First-principles data

At the DFT-r2SCAN level, amorphous Cu69Hf31 (remark: a learned potential made the glass) shows an electronic DOS g(EF) of 0.56 per eV per atom and a noninteracting Sommerfeld coefficient of 1.6 ×10⁻⁴ k_B/K per atom.
At the DFT-r2SCAN level, glassy Cu64La23Ti13 (remark: a learned potential made the glass) shows an electronic DOS g(EF) of 0.73 per eV per atom and a noninteracting Sommerfeld coefficient of 2.0 ×10⁻⁴ k_B/K per atom.
According to DFT-r2SCAN, B40Ta10W50 glass (remark: a learned potential made the glass) has an electronic DOS g(EF) of 0.39 per eV per atom and a noninteracting Sommerfeld coefficient of 1.12 ×10⁻⁴ k_B/K per atom.
According to r2SCAN+U, Pu2Cl3F (C2/m) has an electronic DOS g(EF) of 0.73 per eV per atom, a bare Sommerfeld coefficient of 10.26 mJ/(mol K²), a D_calc of 6.57 g/cc and an electronic density of states N(EF) with SO coupling of 0.84 per eV per atom.
At the DFT-r2SCAN level, glassy Mo40Al23Y20Zr17 (remark: a learned potential made the glass) shows an electronic DOS g(EF) of 0.79 per eV per atom and a noninteracting Sommerfeld coefficient of 2.3 ×10⁻⁴ k_B/K per atom.
According to DFT-r2SCAN, W53B37N5Ta5 glass (remark: a learned potential made the glass) has an electronic DOS g(EF) of 0.39 per eV per atom and a noninteracting Sommerfeld coefficient of 1.09 ×10⁻⁴ k_B/K per atom.
According to r2SCAN+U, Sr6Co2RuO12 (C2/m) has an electronic DOS g(EF) of 0.19 per eV per atom, a bare Sommerfeld coefficient of 9.2 mJ/(mol K²) and a D_calc of 5.59 g/cc.
According to r2SCAN+rVV10, rocksalt holmium polonide (HoPo) (remark: 4f levels left out) has an electronic DOS g(EF) of 0.64 per eV per atom, a bare Sommerfeld coefficient of 3.00 mJ/(mol K²), a D_calc of 10.21 g/cc, a ΔHf (incl. SOC) of -0.962 eV/atom and an electronic density of states N(EF) with SO coupling of 0.64 per eV per atom.